Calculated properties

Calculations on WBO4 (I-4) with PET-OMat-S (machine-learned potential) (remark: doubtful: it relaxed to a cell whose proportions differ from the given one's by over 8%) yield a cell volume of 188.8 Å³ and a number of formula units Z of 2. Calculations on AlAgTeSe (I212121) with DFT-LDA yield a conventional cell volume of 415.7 Å³ and a number of atoms in the cell of 16. Calculations on NiRu4 (Immm) with r2SCAN meta-GGA yield a unit cell volume (Z = 2) of 130.7 Å³. With AM05, we obtain for RuMo3 (P4/mmm) a unit cell volume of 59.79 Å³ and a number of formula units Z of 1. Calculations on Ta3NaO8 (Ibam) with r2SCAN meta-GGA yield a conventional cell volume (Z = 4) of 529.9 Å³. With DFT-LDA, we obtain for perovskite potassium magnesium fluoride (Pm-3m) a unit cell volume of 59.74 Å³ and a number of formula units Z of 1. Calculations on ZnLa3Si3 (Imm2) with r2SCAN meta-GGA yield a cell volume V of 343.4 Å³, a number of atoms in the cell of 14 and a volume per atom of 24.53 Å³. With DFT (PBE), we obtain for platinum (Fm-3m) a volume of the unit cell of 62.43 Å³ and a number of atoms in the cell of 4. Calculations on InGeTe (R-3m) with rev-vdW-DF2 yield a cell volume (hexagonal axes) of 570.1 Å³ and a number of atoms in the cell of 18. With r²SCAN+rVV10, we obtain for Ca4BiAsI2 (P2/m) a unit cell volume of 262.2 Å³ and a number of atoms in the cell of 8. Calculations on Zn3CdSe3Te (Cm) with Stillinger-Weber (force field) yield a conventional cell volume of 405.5 Å³ and a number of atoms in the cell of 16. With WC, we obtain for IrRuCuAl (F-43m) a conventional cell volume (Z = 4) of 209.0 Å³ and a volume per atom of 13.06 Å³. Calculations on alpha-cristobalite SiO2 (P41212) with r2SCAN meta-GGA yield a unit cell volume of 172.7 Å³ and a number of formula units Z of 4. With r2SCAN meta-GGA, we obtain for Ga4NiCo2Y (R-3m) a volume of the conventional unit cell (hexagonal axes) of 362.6 Å³ and a number of atoms in the cell of 24. With r2SCAN meta-GGA, we obtain for dichromium carbide (I4/mcm) a unit cell volume of 106.5 Å³, a number of atoms in the cell of 12 and a volume per atom of 8.873 Å³. Calculations on Al3Sc9O2 (P-3m1) with r2SCAN meta-GGA yield a cell volume (Z = 1) of 255.9 Å³.